{"formula": "Pt5S3Se5Te2", "sg": "P3m1", "case": "-3% biaxial strain in the (0001) plane", "xc": "rVV10", "volume per atom [Å³ per atom]": 21.8}
{"formula": "cubic Fe₂MoAl", "sg": "Fm3̄m, #225", "case": "wavelength: 633, thickness: 10", "xc": "DFT (r2SCAN)", "lowest principal plasma energy [eV]": 2.99, "ratio of the second-largest to the largest principal plasma energy": 1, "reflectivity R(λ = 633 nm) [%]": 56, "localized surface plasmon resonance quality factor −ε1/ε2 at 633 nm": 0.00, "CIE 1976 lightness (L*)": 79, "a* value": 2}
{"formula": "trigonal La₂PuS₃", "sg": "P3̄m1, #164", "xc": "DFT (r2SCAN)", "μ_Pu [μB]": 5.04}
{"formula": "monoclinic Na₃LiTh₂Se₆", "sg": "C2/m, #12", "xc": "r2SCAN+rVV10", "energy above the hull (EAH) [meV atom⁻¹]": 9, "cohesive energy [eV/atom]": 4.57, "theoretical density [g/cm^3]": 5.35, "formation energy E_f calculated with spin–orbit coupling (SOC) [eV/atom]": -1.744}
{"formula": "CaMnGe2O6", "sg": "C2/c", "xc": "r2SCAN+U", "ΔEf [eV/atom]": -2.33}
{"formula": "hexagonal NaSnN", "sg": "P6₃mc, #186", "xc": "HSE06+D3", "calculated minimum direct band gap [eV]": 2.49, "calculated Eg (with SOC) [eV]": 1.98, "theoretical density [g/cm^3]": 5.25, "decomposition energy ΔEd (compound minus competing phases) [meV atom⁻¹]": 17}
{"formula": "tetragonal LiCuMgGeTe₄", "sg": "I4̄, #82", "xc": "hybrid DFT (HSE06)", "calculated band gap [eV]": 1.42}
{"formula": "orthorhombic CsEr₃Se₅", "sg": "Pnma, #62", "xc": "r2SCAN+rVV10", "number of electrons in occupied 5p states per Cs atom": 6.0, "centre of gravity of the occupied Cs 5p states with respect to the top of the valence band [eV]": -8.05, "number of electrons in occupied 5d states per Er atom": 1.8, "number of electrons in occupied 4p states per Se atom": 4.7, "centre of gravity of the occupied Se 4p states with respect to the top of the valence band [eV]": -1.78}
{"formula": "IrAgZnGa", "sg": "F-43m", "xc": "hybrid DFT (HSE06)", "ΔEf [eV/atom]": -0.20}
{"formula": "trigonal LiMnVF₆", "sg": "P321, #150", "case": "300 K", "xc": "r2SCAN+U", "lattice thermal conductivity [W/mK]": 3.3, "monoisotopic lattice thermal conductivity [W/mK]": 3.3, "lattice thermal conductivity including grain-boundary scattering (100 nm grains) [W/mK]": 2.7, "phonon thermal diffusivity [mm²/s]": 1.1, "CV [MJ/(m³ K)]": 3.07, "heat-capacity-weighted anharmonic phonon linewidth as a percentage of frequency": 3.7}
{"formula": "tetragonal Co₃Si", "sg": "I4/mcm, #140", "xc": "DFT (r2SCAN)", "theoretical density [g/cm^3]": 8.03}
{"formula": "rhombohedral Sc₃Pd₄In", "sg": "R3̄m, #166", "xc": "DFT (r2SCAN)", "rigidity modulus [GPa]": 40.4, "E-modulus [GPa]": 109, "lateral contraction ratio ν": 0.35, "theoretical density [g/cm^3]": 7.94, "bulk modulus (K) [GPa]": 124, "universal anisotropy index A^U": 0.40}
{"formula": "monoclinic Y₃Ga₄Al₂", "sg": "C2/m, #12", "xc": "DFT (r2SCAN)", "partial DOS of Y 4d states at EF per eV and Y atom": 0.68, "partial DOS of Ga 4s states at EF per eV and Ga atom": 0.012, "partial DOS of Ga 4p states at EF per eV and Ga atom": 0.16, "partial DOS of Al 3p states at EF per eV and Al atom": 0.21}
{"formula": "cubic Cd₃BeS₄", "sg": "P4̄3m, #215", "xc": "DFT (r2SCAN)", "mean onsite force constant of the cadmium atoms [N/m]": 100, "mean onsite force constant of the beryllium atoms [N/m]": 101, "mean onsite force constant of the sulfur atoms [N/m]": 136}
{"formula": "tetragonal Rb₂PaF₆", "sg": "P4₂/mnm, #136", "xc": "DFT (r2SCAN)", "energy above the hull (EAH) [meV atom⁻¹]": 51, "cohesive energy [eV/atom]": 5.12, "theoretical density [g/cm^3]": 3.98, "formation energy E_f calculated with spin–orbit coupling (SOC) [eV/atom]": -3.654}
{"formula": "orthorhombic NaAuUTe₃", "sg": "Cmcm, #63", "xc": "r2SCAN+rVV10", "energy above the hull (EAH) [meV atom⁻¹]": 8, "cohesive energy [eV/atom]": 3.91, "theoretical density [g/cm^3]": 7.82, "formation energy E_f calculated with spin–orbit coupling (SOC) [eV/atom]": -0.823}
{"formula": "ZnVRhO₄", "sg": "I4₁/amd, #141", "case": "substitutionally disordered alloy", "xc": "r2SCAN+U", "mean abs. μ_spin in V spheres [μB]": 1.53}
{"formula": "tetragonal MgPdIn₅", "sg": "P4/mmm, #123", "xc": "DFT (r2SCAN)", "interband part of Im ε(ω) at a photon energy of 3 eV": 7.4, "interband part of Im ε(ω) at a photon energy of 5 eV": 2.8}
{"formula": "cubic NiRhCuZn", "sg": "F4̄3m, #216", "xc": "r2SCAN + spin-orbit coupling", "Ni orbital moment for magnetization along the a axis [μB]": 0.029, "Rh orbital moment for magnetization along the a axis [μB]": 0.017}
{"formula": "monoclinic YCuC", "sg": "C2/m, #12", "xc": "hybrid DFT (HSE06)", "calculated band gap [eV]": 0.00}
{"formula": "monoclinic Ag₂AuAl", "sg": "C2/m, #12", "xc": "DFT (r2SCAN)", "DOS at the Fermi level [per eV per atom]": 0.24}
{"formula": "monoclinic BaPd(NO₂)₄·H₂O", "sg": "P2₁/c, #14", "xc": "r2SCAN shifted to the HSE06 gap", "589 nm refractive index for polarization 6° off the c-axis": 1.84, "refractive index at 589 nm nearly normal to the bc plane": 1.84, "real part of the refractive index for E ∥ b at 589 nm": 1.92}
{"formula": "(2 0 1̄)-oriented monoclinic NiV₄S₈ surface", "sg": "C2/m, #12", "case": "outermost layer half a layer of Ni, subsurface S, 2 S, S and V, from the bulk band edges", "xc": "DFT (r2SCAN)", "surface ionisation energy [eV]": 5.44}
{"formula": "monoclinic GeSi₇", "sg": "Cm, #8", "xc": "DFT (r2SCAN)", "volume per atom [Å³ per atom]": 20.4}
{"formula": "tetragonal CaFe₂O₄", "sg": "I4₁/amd, #141", "xc": "hybrid DFT (HSE06)", "calculated band gap [eV]": 3.44, "measured": "CaFe2O4 (orthorhombic, Pnma): band gap = 1.9 eV"}
{"formula": "(101̄2)-oriented hexagonal CsK₂ surface", "sg": "P6₃/mmc, #194", "xc": "r2SCAN+rVV10", "γ_surf [J/m²]": 0.13}
{"formula": "Pm-3m YPt3(111) on Fm-3m MgO(100), fit 2", "xc": "r2SCAN+rVV10 with HSE06 band edges", "remark": "this method failed a lab check: a barrier's change between two metals on one substrate", "electron injection barrier [eV]": 3.46, "hole injection barrier [eV]": 3.23}
{"formula": "BaNi2P4", "sg": "Immm", "case": "(110) surface, no spin", "xc": "DFT (r2SCAN)", "work function φ [eV]": 2.84}
{"formula": "monoclinic BaRu₃O₉", "sg": "P2₁/m, #11", "xc": "DFT (r2SCAN)", "DOS at the Fermi level [per eV per atom]": 0.36}
{"formula": "orthorhombic PrSiP₃", "sg": "Pna2₁, #33", "xc": "r2SCAN shifted to the HSE06 gap", "refractive index n (λ → ∞)": 3.39, "high-frequency dielectric constant ε∞": 11.5, "RI at 589 nm": 3.88, "long-wavelength Δn": 0.178, "refractive-index anisotropy at 589 nm": 0.195, "direct-transition absorption onset at α = 1 × 10⁴ cm⁻¹ [eV]": 1.06}
{"formula": "monoclinic La₃Co₂Al₃", "sg": "C2/m, #12", "xc": "DFT (r2SCAN)", "K0 [GPa]": 64}
{"formula": "monoclinic Ti₁₆GaSi₃₁", "sg": "C2, #5", "xc": "DFT (r2SCAN)", "K0 [GPa]": 148}